First-principles data

r2SCAN+rVV10 gives Cs4Fe2S5 [#2] a volume of the unit cell of 363.7 Å³ and a number of formula units Z of 1.